Calculations on GeNbCl₅F₃ (P1̄) with G0W0@r2SCAN yield a calculated smallest vertical QP gap minus fundamental QP gap (G₀W₀ without e–h interaction) of 0.06 eV.

Calculations on Ba2GeTe5 (Cm) with r2SCAN yield a DOS near EF (about ±0.4 eV) of 0.128 states/eV per atom.

Calculations on Heusler Ru2TiGa (Fm-3m) with r2SCAN yield a bulk modulus B0 of 232 GPa.

Calculations on cubic RuAl(110) grown on cubic PbSe(100) with r2SCAN+rVV10 (remark: this method failed a lab check: work of separation) yield a work of interfacial separation of 1.66 J/m^2.

Calculations on CoCrS3 (P21/m) (at 600 K) with r2SCAN yield a median mean free path of heat carriers of 22 nm, a median vg (heat carriers) of 3.1 km s⁻¹ and a thermal-conductivity-weighted median phonon lifetime of 6.3 ps.

With r2SCAN, we obtain for MgHfTi (Cmcm) a DOS at EF with SOC of 0.66 per eV per atom and a cohesive energy with SOC of 4.05 eV per atom.

With r2SCAN+U+rVV10, we obtain for CdCl2-type CoCl2 (R-3m) a spacing between the uppermost valence band and the next one of like spin of 0.00 eV.

With r2SCAN+D3(BJ), we obtain for Sc₂InAl₂N₅ (R3m) a ΔHf of -1.40 eV per atom.

Calculations on hole-type charge carriers in Ba₂SrSnO (Imma) with HSE06+SOC yield a Seebeck coefficient at 600 K and a carrier concentration of 1e+18 cm⁻³ of 15 uV/K, a Seebeck coefficient at 600 K and a carrier concentration of 1e+19 cm⁻³ of 59 uV/K and a Seebeck coefficient at 600 K and a carrier concentration of 1e+20 cm⁻³ of 83 uV/K.

Calculations on a Fᵢ center in ZnInGaO₄ (R3m) with HSE06 (remark: further charges may be stable) yield a (+/-) level relative to the valence band maximum of 0.86 eV and a (+/-) level's depth below the conduction band minimum of 2.17 eV.

With r2SCAN+rVV10, we obtain for LaAgSnSe₃ (Pnma) a principal EFG component Vzz at the Sn site of -6.17 ×10²¹ V/m² and a Sn quadrupolar asymmetry parameter ηQ of 0.32.

With r2SCAN+rVV10, we obtain for Na2Ga2TeSe3 (C2) a hull distance of 16 meV/atom, a crystal binding energy relative to isolated atoms of 3.28 eV per atom, a ρ of 4.17 g/cm^3 and a heat of formation with spin-orbit effects included of -0.913 eV per atom.

Calculations on YRhB4 (I4/mmm) with r2SCAN yield a Re(ε) at 633 nm of 6.2 and an absorptive part ε2 of the complex permittivity for 633 nm light of 20.

With r2SCAN+rVV10, we obtain for the (001) surface of stannite Cu2ZnSiTe4 (I-42m) (ending in half a plane of Cu over 2 Te) a direction-averaged surface stress (tensile positive) of 0.0 N/m.

With r2SCAN+U+rVV10, we obtain for Co₃TeI₇ (P1) a magnitude of ms(Co) with SOC of 2.51 μ_B.

With r2SCAN+rVV10, we obtain for P63/mmc MoTe2(0001) on F-43m CdSe(110) a work of interfacial separation of 0.25 J/m^2, a shortest nearest-neighbor distance across the interface of 3.58 Å and an interface dipole potential step ΔV of -0.23 eV.

With r2SCAN, we obtain for Tb₃InN(111) surface (Pm3̄m) (Tb₃In termination above N) a work function φ of 3.57 eV.

With r2SCAN+rVV10, we obtain for Ca₄Mg[B₄O₆(OH)₆](CO₃)₂(100) surface (C2/m) (H termination above 2 O, from the bulk band edges) a surface IP of 6.10 eV.

Calculations on EuAcPd₄ (F4̄3m) with r2SCAN yield an absorption cross section per unit volume of a small sphere in water from 400 to 700 nm of 16 μm²/μm³ and an absorption cross section per unit volume of a small sphere in water from 700 to 1350 nm of 4.2 μm²/μm³.

Calculations on the (11-20) surface of Hf2PdAl3 (P63/mmc) with r2SCAN yield a work function φ of 4.35 eV.

Calculations on NbPt₆Cu (P4/mmm) with r2SCAN yield a reflectivity (450 nm) of 67 %, a reflectivity (550 nm) of 70 %, a reflectivity (633 nm) of 65 % and a reflectivity (650 nm) of 64 %.

Calculations on Ba2SnTe3 (P-3m1) with PBEsol yield a stiffness matrix element C33 of 53.07 GPa, a stiffness matrix element C44 of 31.39 GPa, a ν_VRH of 0.277, a longitudinal sound speed in the polycrystalline material of 3.298 km s⁻¹, an aggregate shear-wave velocity VS of 1.832 km s⁻¹ and a Debye temperature from elastic wave velocities of 180.2 K.

Calculations on NbCoIr₂ (Cmcm) with r2SCAN yield a DOS at EF with SOC of 0.51 per eV per atom and a cohesive energy with SOC of 6.42 eV per atom.

Calculations on Fe₂(HPO₃)₃ (P6₃/m) (temperature: 600 K) with r2SCAN+U yield a third-order force as a percentage of the second-order force for classical thermal displacements of 21.